Calculated properties

Crystal, Symmetry, Case, Method, Remark, Result, lab value
Ti2ZrN2, "R-3m, No. 166", -, DFT-r2SCAN, -, mass density 5.79 g/cm3; energy relative to the most stable decomposition products 62 meV/atom; cohesive energy E_c 6.53 eV per atom; electronic DOS g(E_F) 0.37 per eV per atom, -
"a-Hf–La–Ta–Si–O (16 at.% Hf, 9.9 at.% La, 5.1 at.% Ta, 3.1 at.% Si and 65.9 at.% O)", -, -, r²SCAN+rVV10, a learned potential made the glass, ρ 7.456 g/cm3; Young's modulus (Y) 98.964 GPa; average cation coordination number 6.118; average nearest-neighbor bond length 2.181 angstrom; energy of formation from the elements -3.578 eV per atom, -
α-quartz silica, "P3_221, No. 154", -, DFT-r2SCAN, -, mass density 2.63 g/cm3; cohesive energy E_c 6.47 eV per atom, "density 2.65 g/cm³ (β-quartz (low-temperature form, trigonal), 293 K), cohesive energy 6.41 eV per atom (α-quartz)"
Mg3Au, P63cm, -, DFT-r2SCAN, -, mass density 5.64 g/cm3, -
Ru2Ni2Co, Immm, -, DFT-r2SCAN, -, mass density 10.64 g/cm3; mean nearest-neighbour (NN) spacing 2.547 angstrom; length of lattice vector a 2.584 angstrom; lattice parameter b 3.572 angstrom; lattice parameter c 12.80 angstrom; average Ni-site bond length (12 nearest neighbors) 2.555 angstrom, -
Au2Co2Se5, "Pm, No. 6", -, r²SCAN+rVV10, -, mass density 8.83 g/cm3; energy relative to the most stable decomposition products 36 meV/atom; cohesive energy E_c 3.68 eV per atom; electronic DOS g(E_F) 0.25 per eV per atom, -
PbHf6As2, "P3, No. 143", -, DFT-r2SCAN, -, mass density 12.99 g/cm3; mean nearest-neighbour (NN) spacing 2.753 angstrom; length of lattice vector a 7.386 angstrom; lattice parameter c 7.729 angstrom; average Pb-site bond length (9 nearest neighbors) 2.939 angstrom, -
AgGa3As2Se2, P-4m2, -, DFT-r2SCAN, -, mass density 5.43 g/cm3; energy relative to the most stable decomposition products 17 meV/atom; cohesive energy E_c 3.25 eV per atom, -
NbZrSi3Se, "Cmcm, No. 63", -, DFT-r2SCAN, -, mass density 5.63 g/cm3; cohesive energy E_c 5.57 eV per atom; electronic DOS g(E_F) 0.30 per eV per atom, -
TiZrSc3N5, "R3m, No. 160", -, DFT-r2SCAN, -, mass density 5.16 g/cm3; energy relative to the most stable decomposition products 28 meV/atom; cohesive energy E_c 6.73 eV per atom; electronic DOS g(E_F) 0.24 per eV per atom, -
Cu24As7S32At, "Cm, No. 8", -, r²SCANh, -, mass density 4.64 g/cm3, -
"a-Hf–Sc–Ti–O (23.6 at.% Hf, 5.5 at.% Sc, 5.1 at.% Ti and 65.8 at.% O)", -, -, r²SCAN+rVV10, a learned potential made the glass, ρ 7.83 g/cm3, -
Sc2SbTe5, "P-3m1, No. 164", -, r²SCAN+rVV10, -, mass density 5.64 g/cm3; energy relative to the most stable decomposition products 45 meV/atom; cohesive energy E_c 3.86 eV per atom, -
NiPSe, "Pbcn, No. 60", -, DFT-r2SCAN, -, mass density 5.26 g/cm3; energy relative to the most stable decomposition products 28 meV/atom; cohesive energy E_c 3.87 eV per atom, -
Ga2Mg3Y, "P-62m, No. 189", -, DFT-r2SCAN, -, mass density 3.98 g/cm3; energy relative to the most stable decomposition products 15 meV/atom; cohesive energy E_c 2.86 eV per atom; electronic DOS g(E_F) 0.31 per eV per atom, -
BiInPd4Mn2, "R-3m, No. 166", -, DFT-r2SCAN, -, mass density 10.46 g/cm3; mean nearest-neighbour (NN) spacing 2.727 angstrom; length of lattice vector a 4.568 angstrom; lattice parameter c 22.65 angstrom; average Bi-site bond length (8 nearest neighbors) 2.856 angstrom, -
Li2WMo3N6, P63/mcm, -, DFT-r2SCAN, -, mass density 8.39 g/cm3; cohesive energy E_c 5.46 eV per atom; electronic DOS g(E_F) 0.137 per eV per atom, -
V3Sr5O13, "P6_3/m, No. 176", -, DFT-r2SCAN, -, mass density 4.07 g/cm3; energy relative to the most stable decomposition products 20 meV/atom; cohesive energy E_c 5.89 eV per atom, -
FeNiHTeO6, "P2_1, No. 4", -, r²SCAN+U, -, mass density 5.67 g/cm3; energy relative to the most stable decomposition products 0 meV/atom, -
Al4FeTb, "P2_1/m, No. 11", -, DFT-r2SCAN, -, mass density 5.14 g/cm3; energy relative to the most stable decomposition products 96 meV/atom; electronic DOS g(E_F) 0.33 per eV per atom, -
a-SiTeSe (atomic ratio Si:Te:Se = 15:27.2:57.8), -, -, a learned potential, -, ρ 4.192 g/cm3; atomic number density ρ_0 29.85 atoms/nm³; mean coordination number 2.342, -
Re2MoSi, "Fm-3m, No. 225", -, DFT-PBEsol, -, mass density 14.68 g/cm3; energy relative to the most stable decomposition products 257 meV/atom; electronic DOS g(E_F) 0.74 per eV per atom, -
MoDy6O12, "P2_1/c, No. 14", -, DFT-r2SCAN, -, mass density 8.14 g/cm3; energy relative to the most stable decomposition products 36 meV/atom, -
Cu2PtP2, "Cmcm, No. 63", spin polarisation off, r²SCAN+rVV10, -, mass density 6.38 g/cm3; cohesive energy E_c 4.11 eV per atom; electronic DOS g(E_F) 0.37 per eV per atom, -
"a-Al–Hf–Si–O (25.6 at.% Al, 7.1 at.% Hf, 4.9 at.% Si and 62.4 at.% O)", -, -, r²SCAN+rVV10, a learned potential made the glass, ρ 4.39 g/cm3, -
brannerite-type zinc metavanadate, "C2/m, No. 12", -, r²SCAN+U, -, mass density 4.38 g/cm3; energy relative to the most stable decomposition products 5 meV/atom, ZnV2O6 (C2): density 4350 kg/m³
Ba2BN2Br, "R-3m, No. 166", -, DFT-r2SCAN, -, mass density 4.27 g/cm3; energy relative to the most stable decomposition products -41 meV/atom; cohesive energy E_c 5.13 eV per atom, -
"a-Ga–Ge–O (30.3 at.% Ga, 8.1 at.% Ge and 61.6 at.% O)", -, -, r²SCAN+rVV10, a learned potential made the glass, ρ 4.997 g/cm3; Young's modulus (Y) 96.406 GPa; average cation coordination number 4.605; average nearest-neighbor bond length 1.872 angstrom; energy of formation from the elements -1.921 eV per atom, -
ZrTmGe4, "Amm2, No. 38", -, DFT-r2SCAN, -, mass density 7.91 g/cm3; energy relative to the most stable decomposition products -7 meV/atom; electronic DOS g(E_F) 0.27 per eV per atom, -
BeZn2Se3, "P3_1, No. 144", -, r²SCAN+rVV10, -, mass density 5.08 g/cm3; energy relative to the most stable decomposition products 12 meV/atom; cohesive energy E_c 3.40 eV per atom, -
Ag4K2Te2Se, "C2/m, No. 12", -, r²SCAN+rVV10, -, mass density 5.80 g/cm3; energy relative to the most stable decomposition products 1 meV/atom; cohesive energy E_c 3.03 eV per atom, -
Ga2Mo3HfC2, "P3m1, No. 156", -, DFT-r2SCAN, -, mass density 9.426 g/cm3; mean nearest-neighbour (NN) spacing 2.291 angstrom; length of lattice vector a 3.122 angstrom; lattice parameter c 13.14 angstrom; average Hf-site bond length (3 nearest neighbors) 2.222 angstrom, -